According to r²SCAN+D4, alpha-BrNZr has a volume of the unit cell of 131.0 Å³, a number of atoms in the cell of 6 and a volume per atom of 21.83 Å³.
According to DFT (LDA), MgPt2Y (Fm-3m) has a volume of the unit cell of 285.8 Å³, a number of atoms in the cell of 16 and a volume per atom of 17.86 Å³.